## CmH2I (R-3m)
r2SCAN+rVV10 results
unit cell volume (hexagonal axes): 445.4 Å³
number of atoms in the cell: 24

## intermetallic Ti5V2Ag21 (P-3m1, no. 164)
DFT-PBE results
unit cell volume (Z = 1): 497.3 Å³

## NiAs-type MgO (P63/mmc)
DFT-PBEsol results
unit cell volume: 37.89 Å³
number of formula units Z: 2

## Fe3CoN4 (P-43m)
DFT-r2SCAN results
unit cell volume (8 atoms): 74.56 Å³

## dysprosium nickel germanide DyNi2Ge2 (I4/mmm, no. 139)
DFT-r2SCAN results
unit cell volume: 160.6 Å³
number of atoms in the cell: 10

## intermetallic Mg2YRu2 (I4/mmm, no. 139)
DFT-PBEsol results
unit cell volume: 194.2 Å³
number of atoms in the cell: 10

## lanthanum tin oxide La2Sn2O5 (R-3m, no. 166)
r2SCAN+rVV10 results
unit cell volume (hexagonal axes, 27 atoms): 496.5 Å³

## PtSi5C5Sn (P3m1)
DFT-PBEsol results
unit cell volume: 148.1 Å³
number of atoms in the cell: 12
volume per atom: 12.34 Å³

## SbAs (R3m, no. 160)
DFT-PBEsol results
unit cell volume (hexagonal axes, 6 atoms): 150.0 Å³
volume per atom: 25.01 Å³

## AgCuPbSiTe4 (I-4)
PET-OMat-S (machine-learned potential) results
unit cell volume: 516.7 Å³
number of formula units Z: 2

## barium zinc mercury oxide Ba4ZnHgO6 (Cc, no. 9)
MACE-MPA-0 (machine-learned potential) results
unit cell volume: 941.4 Å³
number of formula units Z: 4

## MnIn2I4 (P21/m)
r2SCAN+U+rVV10 results
unit cell volume (Z = 2): 550.3 Å³

## intermetallic CoZn3 (I4/mmm, no. 139)
DFT-r2SCAN results
unit cell volume: 101.8 Å³
number of atoms in the cell: 8

## titanium oxide TiO2 (P3221, no. 154)
LAK results
unit cell volume (Z = 3): 180.4 Å³

## copper indium aluminum oxide Cu3In2AlO6 (C2/m, no. 12)
DFT-PBE results
unit cell volume (Z = 2): 311.5 Å³

## TlSc4Se3 (Cmmm)
DFT-r2SCAN results
unit cell volume: 346.6 Å³
number of atoms in the cell: 16
volume per atom: 21.66 Å³

## rock salt AgBr (Fm-3m, no. 225)
MACE-MPA-0 (machine-learned potential) results
unit cell volume: 200.4 Å³
number of formula units Z: 4

## rock salt CeO
PET-OMat-S (machine-learned potential) results
unit cell volume: 123.1 Å³
number of atoms in the cell: 8

## Ba3SSe2 (P-3m1, no. 164)
DFT-PBEsol results
unit cell volume: 204.6 Å³
number of formula units Z: 1
volume per atom: 34.11 Å³

## Pd (Fm-3m)
PET-OMAD-S (machine-learned potential) results
unit cell volume: 58.14 Å³
number of atoms in the cell: 4
volume per atom: 14.54 Å³

## RbBrF2 (R-3m, no. 166)
vdW-DF-cx results
unit cell volume (hexagonal axes, Z = 3): 333.5 Å³

## Zr3Sc3Ru2Rh4 (I4/mmm)
DFT-HSE06 results
unit cell volume (Z = 2): 406.2 Å³

## Zr2AuC (P63/mmc)
DFT-PBEsol results
unit cell volume: 132.0 Å³
number of atoms in the cell: 8

## La3RhAl3Ge2 (P-62m)
DFT-r2SCAN results
unit cell volume (Z = 1): 203.1 Å³

## intermetallic Fe2PtNi9 (P4/mmm, no. 123)
DFT-PBE results
unit cell volume: 138.0 Å³
number of atoms in the cell: 12

## intermetallic MnNi2 (Fd-3m, no. 227)
HSEsol results
remark: not the ground state
unit cell volume (24 atoms): 289.8 Å³

## MnP-type NiSi (Pnma)
DFT (LDA) results
unit cell volume: 91.68 Å³
number of formula units Z: 4
volume per atom: 11.46 Å³

## B2 NiAl (Pm-3m)
DFT (LDA) results
unit cell volume (Z = 1): 22.78 Å³

## Ca8BiAsTe4Br2 (C222, no. 21)
DFT-PBEsol results
unit cell volume: 961.1 Å³
number of atoms in the cell: 32
volume per atom: 30.03 Å³

## intermetallic Ir2ZnGa (P4/mmm, no. 123)
r2SCAN-L results
unit cell volume: 55.68 Å³
number of formula units Z: 1

## zinc tin nitride ZnSnN2 (Pmc21, no. 26)
DFT-r2SCAN results
unit cell volume (8 atoms): 107.9 Å³
volume per atom: 13.48 Å³

## intermetallic MnAg (R-3m, no. 166)
DFT-PBEsol results
remark: not the ground state
unit cell volume (hexagonal axes, Z = 3): 92.71 Å³